* Cr<sub>4</sub>Os<sub>2</sub>B [Fd-3m, cubic]: PBE total spin moment per formula unit 0.00 μB